Crystal & Symmetry & Method & Largest longitudinal piezoelectric strain coefficient [pC/N] & Largest longitudinal piezoelectric stress coefficient [C/m²] & Largest transverse coefficient e31,f of a clamped film [C/m²] & Hydrostatic piezoelectric coefficient [pC/N] & Largest piezoelectric shear coefficient [pC/N] \\
\hline
LiNi2H3P4O14 & No. 9 & r2SCAN+U & 4.9 & 0.63 & 0.20 & 4.5 & 4.7 \\